Calculated properties

We ran PET-OMat-S (machine-learned potential) on the Mn-Co-Ga compound Mn$_2$Co$_3$Ga in Cmmm, no. 65 and found that its K$_0$ is 199 GPa.
When LiNbO3-type MgTiO3 in R3c is calculated with r2SCAN (remark: signs depend on the cell's orientation), the SHG coefficient d$_{33}$ is -22.2 pm/V, the SHG coefficient d$_{31}$ is -4.11 pm/V and the SHG coefficient d$_{22}$ is 2.79 pm/V.
When Na2H2S in I4/mmm is calculated with r2SCAN, the principal component of the electric field gradient at the sodium site is 0.197 ×10²¹ V/m², the (V$_{xx}$ − V$_{yy}$)/V$_{zz}$ at the Na site is 0.00, the magnitude of C$_Q$(Na) is 0.495 MHz, the highest nuclear quadrupole resonance frequency of sodium is 0.248 MHz, the principal component of the electric field gradient at the hydrogen site is 2.97 ×10²¹ V/m² and the (V$_{xx}$ − V$_{yy}$)/V$_{zz}$ at the H site is 0.00.
We ran r2SCAN+rVV10 on Pb$_2$CdI$_6$ (lead cadmium iodide) in P$\bar{3}$1m, no. 162 and found that its specific isochoric heat capacity c$_v$ at T = 298 K is 0.172 J g⁻¹ K⁻¹.
We ran r2SCAN+rVV10 on LiTlPb$_2$Br$_6$ (lithium thallium lead bromide) in R3, no. 146 and found that its E(VB) − E(VB−1) is 0.29 eV.
When La3MnPt8 in R3m is calculated with r2SCAN + spin-orbit coupling, the magnetic polarization J (spin only) is 0.24 T.
When the Fe-Ir compound FeIr$_2$ in C2/m, no. 12 is calculated with r2SCAN, the elastic stiffness C44 is 185 GPa, the elastic stiffness C55 is 127 GPa, the elastic stiffness C66 is 193 GPa, the elastic stiffness C15 is 31.5 GPa, the elastic stiffness C25 is 9.2 GPa and the elastic stiffness C35 is -58.3 GPa.
When a-As$_{12}$Te$_{50}$Se$_{38}$ (at.%) is calculated with r2SCAN+rVV10 (remark: a learned potential made the glass; this method failed its lab check; its conductivities tend to be low), the k$_{AF}$ (T = 300 K) is 0.136 W m⁻¹ K⁻¹ and the thermal diffusivity coefficient at 300 K is 0.112 mm²/s.
When HfZrS2Te2 in Cm (-1% biaxial strain in the (100) plane) is calculated with HSE06+D3(BJ), the density of states within about 0.2 eV of the Fermi energy is 0.067 states/eV per atom, the energy relative to the unstrained structure is 1.935 meV atom⁻¹ and the mean in-plane normal stress in the tension-positive convention is -1.161 GPa.
We ran r2SCAN+rVV10 on HfS3 in P21/m and found that its ratio of bulk to shear moduli (K/G) is 1.58, its longitudinal speed of sound is 3.85 km s⁻¹, its transverse sound velocity is 2.26 km s⁻¹, its Debye sound velocity v$_D$ is 2.50 km s⁻¹, its θ$_{Debye}$ is 272 K and its minimum lattice thermal conductivity is 0.62 W m⁻¹ K⁻¹.
We ran HSEsol on Nowotny–Juza LiZnP and found that its heat of formation is -0.64 eV/atom.
When the Mo-Fe compound MoFe$_5$ in F$\bar{4}$3m, no. 216 is calculated with r2SCAN, the ε$_2$ at 3 eV excluding the intraband (Drude) term is 22 and the ε$_2$ at 5 eV excluding the intraband (Drude) term is 8.9.
We ran r2SCAN+U on Pb2V5O12 in P2/c and found that its highest spin moment in any atom-centred sphere is 0.72 μ_B and its energy of the lowest competing magnetic order relative to the lowest altermagnetic order is -1.0 meV per magnetic atom.
We ran M05 on InAl$_2$P$_3$ (indium aluminum phosphide) in Imm2, no. 44 ((001) in-plane biaxial strain of -1.2%) and found that its computed band gap E$_g$ is 3.22 eV.
We ran r2SCAN on hexagonal YH$_3$ in P$\bar{3}$c1, no. 165 and found that its ⟨V$_{Bader}$⟩(Y) is 13.7 Å^3 and its ⟨V$_{Bader}$⟩(H) is 8.2 Å^3.
When holes in LiTaO3 in Pnma is calculated with HSE06 + spin-orbit coupling, the maximum PF/τ at 300 K is 20 ×10¹⁰ W/(m K² s), the maximum PF/τ at 600 K is 38 ×10¹⁰ W/(m K² s) and the maximum PF/τ at 900 K is 50 ×10¹⁰ W/(m K² s).
We ran r2SCAN on TiNbO$_4$ (titanium niobium oxide) in I$\bar{4}$m2, no. 119 and found that its density is 4.58 g/cm3, its cohesive energy is 6.76 eV/atom and its DOS at E$_F$ is 0.439 per eV per atom.
We ran DSH on HfPb$_2$GeO$_8$ in Immm, no. 71 and found that its computed band gap E$_g$ is 2.62 eV.
When SrPaCl$_6$ (strontium protactinium chloride) in R$\bar{3}$, no. 148 is calculated with r2SCAN+rVV10 shifted to the HSE06 gap, the energy at which direct absorption first reaches 1 per micrometre is 4.76 eV, the computed onset–gap separation (E$_{onset}$ − E$_{gap}$) is 1.39 eV, the energy at which direct absorption first reaches 10 per micrometre is 6.56 eV, the absorption coefficient at 589 nm from direct transitions is 0.00 per μm and the maximum theoretical PV efficiency for a 0.5-micrometer-thick absorber (direct absorption only) is 0.3 %.
When neutral $\mathrm{V_{Se}}$ in Cu$_2$Al$_2$Te$_3$Se in C2, no. 5 (Se-rich) is calculated with r2SCAN+rVV10, the E$_f$ is 3.47 eV.
When Cs2BeBr4 in Pnma is calculated with r2SCAN+rVV10 shifted to the HSE06 gap, the long-wavelength refractive index is 1.73, the ε$_{inf}$ is 3.00, the refractive index at 589 nm is 1.76, the double refraction at long wavelengths is 0.007, the refractive-index anisotropy at 589 nm is 0.007 and the Abbe number is 41.
When CrBON in Pmc2$_1$, no. 26 is calculated with r2SCAN, the Cr 3d PDOS per atom integrated over occupied states is 4.6, the centre of gravity of the occupied Cr 3d states with respect to the top of the valence band is -2.22 eV, the B 2p PDOS per atom integrated over occupied states is 1.2, the centre of gravity of the occupied B 2p states with respect to the top of the valence band is -7.32 eV, the O 2p PDOS per atom integrated over occupied states is 4.9 and the centre of gravity of the occupied O 2p states with respect to the top of the valence band is -6.51 eV.
When cubic ZrOS (110) contacted by hexagonal TaB$_2$ (0001) is calculated with r2SCAN+rVV10 with HSE06 band edges (remark: this method failed a lab check: a barrier's change between two metals on one substrate), the electron barrier height is 0.63 eV and the hole barrier height is 2.85 eV.
When C$_{13}$H$_9$CdN$_5$S$_5$ in P$\bar{1}$, no. 2 is calculated with r2SCAN+rVV10, the ⟨V$_{Bader}$⟩(Cd) is 15.7 Å^3, the ⟨V$_{Bader}$⟩(C) is 10.9 Å^3, the ⟨V$_{Bader}$⟩(N) is 17.0 Å^3, the ⟨V$_{Bader}$⟩(H) is 5.7 Å^3 and the ⟨V$_{Bader}$⟩(S) is 29.0 Å^3.
When Ga$_3$Al$_2$P$_2$Sb$_3$ in R3m, no. 160 is calculated with PBEsol (remark: without LO-TO splitting), the maximum zone-center phonon frequency (no LO-TO splitting) is 415 cm^-1.
We ran r2SCAN on the Ni-Al compound NiAl$_3$ in Pmmm, no. 47 ((010) in-plane biaxial strain of -0.8%) and found that its density of states within about 0.2 eV of the Fermi energy is 0.387 states/eV per atom, its mean Fermi speed is 7.485 10⁵ m/s, its energy relative to the unstrained structure is 1.155 meV atom⁻¹ and its mean in-plane normal stress in the tension-positive convention is -1.851 GPa.
When LaIrP (lanthanum iridium phosphide) in I4$_1$md, no. 109 is calculated with r2SCAN, the T$_c$ assuming an effective Coulomb repulsion μ* of 0.10 is 6.8 K and the T$_c$ assuming an effective Coulomb repulsion μ* of 0.16 is 4.1 K.
We ran r2SCAN on Na$_2$Mn(NH$_2$)$_4$ in P2$_1$/c, no. 14 and found that its elastic stiffness C46 is 0.1 GPa.
When GaPoBr in P2$_1$/c, no. 14 is calculated with r2SCAN+rVV10 with HSE06 band edges, the depth of the n-type pinning level below E$_C$ is -0.02 eV.
We ran r2SCAN on Pu4Sn3O4 in I4/mmm and found that its heat of formation is -2.28 eV/atom.
When C13H13N3O3 in P21 is calculated with r2SCAN+rVV10, the N 2p PDOS per atom integrated over occupied states is 3.6 and the centre of gravity of the occupied N 2p states with respect to the top of the valence band is -5.35 eV.
We ran AMSET without the carriers' screening of phonons (r2SCAN's bands fitted to HSE06's, with spin-orbit coupling) on wurtzite-derived orthorhombic ZnSnN$_2$ in Pna2$_1$, no. 33 and found that its relative contribution of polar optical phonons to hole scattering in the pure crystal at 600 K is 92 %, its AMSET p-type PF_best/PF_worst at 600 K and the optimal doping for the best axis is 1.2, its AMSET best-axis power factor S²σ at optimal hole doping at 600 K is 19.5 μW/(cm K²), its σ (p = 10¹⁹ cm⁻³, 600 K, AMSET) is 14 S/cm and its hole mobility at p = 10¹⁹ cm⁻³ and 600 K (AMSET) is 8 cm2/V·s.